Within DFT (r2SCAN), Ni4Cu2Zn3 in C2/m is found to have an E above hull of 64 meV per atom, an E_coh of 3.53 eV/atom, a total density of states (TDOS) at E_F of 0.63 per eV per atom, an unenhanced Sommerfeld coefficient γ of 13.41 mJ/(mol K²) and a D_calc of 9.00 g cm⁻³.

Within DFT (r2SCAN), CuAgZn6 in P-6m2 is found to have an E above hull of 17 meV per atom, an E_coh of 2.00 eV/atom, a total density of states (TDOS) at E_F of 0.21 per eV per atom, an unenhanced Sommerfeld coefficient γ of 3.84 mJ/(mol K²) and a D_calc of 8.37 g cm⁻³.

Within DFT (r2SCAN), La2Ni4CuSn3 in P-4m2 is found to have an E above hull of 48 meV per atom, an E_coh of 4.46 eV/atom, a total density of states (TDOS) at E_F of 0.68 per eV per atom, an unenhanced Sommerfeld coefficient γ of 16.0 mJ/(mol K²), a D_calc of 7.97 g cm⁻³ and a DFT+SOC formation energy of -0.451 eV/atom.

Within DFT (r2SCAN), FePt5Sb in P4/mmm is found to have an E above hull of 0.0 meV per atom, an E_coh of 5.41 eV/atom, a total density of states (TDOS) at E_F of 0.31 per eV per atom, an unenhanced Sommerfeld coefficient γ of 5.04 mJ/(mol K²), a D_calc of 16.38 g cm⁻³ and a DFT+SOC formation energy of -0.284 eV/atom.

Ra3TiNb2O9 in C2/m was studied in r²SCAN+U, where its E above hull equals 0.0 meV per atom, its total density of states (TDOS) at E_F equals 0.23 per eV per atom, its unenhanced Sommerfeld coefficient γ equals 8.1 mJ/(mol K²), its D_calc equals 8.27 g cm⁻³ and its DFT+SOC formation energy equals -3.178 eV/atom.

Within DFT (r2SCAN), Ti8C4O3 in C2/m is found to have an E above hull of 39 meV per atom, an E_coh of 6.81 eV/atom, a total density of states (TDOS) at E_F of 0.42 per eV per atom, an unenhanced Sommerfeld coefficient γ of 14.8 mJ/(mol K²) and a D_calc of 5.03 g cm⁻³.

Within r²SCAN+rVV10, Ba2AuS3 in Immm is found to have an E above hull of 0.0 meV per atom, an E_coh of 4.60 eV/atom, a total density of states (TDOS) at E_F of 0.07 per eV per atom, an unenhanced Sommerfeld coefficient γ of 1.02 mJ/(mol K²), a D_calc of 5.68 g cm⁻³ and a DFT+SOC formation energy of -1.688 eV/atom.

MoNi4Cu2 in Cmmm was studied in DFT (r2SCAN), where its E above hull equals 102 meV per atom, its E_coh equals 4.51 eV/atom, its total density of states (TDOS) at E_F equals 0.71 per eV per atom, its unenhanced Sommerfeld coefficient γ equals 11.69 mJ/(mol K²) and its D_calc equals 9.44 g cm⁻³.

CrN in I4_1md was studied in DFT (r2SCAN), where its E above hull equals 360 meV per atom, its E_coh equals 4.64 eV/atom, its total density of states (TDOS) at E_F equals 0.23 per eV per atom, its unenhanced Sommerfeld coefficient γ equals 1.08 mJ/(mol K²) and its D_calc equals 6.64 g cm⁻³. In experiments on CrN (fcc, Fm-3m), the density is 6.14 g/cm³. In experiments on CrN (rock-salt, Fm-3m), the cohesive energy is 5.15 eV per atom.

Within DFT (r2SCAN), Ca3Pt2Ge3 in Cmcm is found to have an E above hull of 12 meV per atom, an E_coh of 4.57 eV/atom, a total density of states (TDOS) at E_F of 0.46 per eV per atom, an unenhanced Sommerfeld coefficient γ of 8.64 mJ/(mol K²), a D_calc of 7.18 g cm⁻³ and a DFT+SOC formation energy of -0.907 eV/atom.

Zr3Au2Al in Fd-3m was studied in DFT (r2SCAN), where its E above hull equals 70 meV per atom, its E_coh equals 5.11 eV/atom, its total density of states (TDOS) at E_F equals 0.69 per eV per atom, its unenhanced Sommerfeld coefficient γ equals 9.84 mJ/(mol K²), its D_calc equals 9.77 g cm⁻³ and its DFT+SOC formation energy equals -0.555 eV/atom.

Within DFT (r2SCAN), Ca2RhPd3Sn4 in P-4m2 is found to have an E above hull of 33 meV per atom, an E_coh of 4.18 eV/atom, a total density of states (TDOS) at E_F of 0.50 per eV per atom, an unenhanced Sommerfeld coefficient γ of 11.8 mJ/(mol K²), a D_calc of 7.41 g cm⁻³ and a DFT+SOC formation energy of -0.679 eV/atom.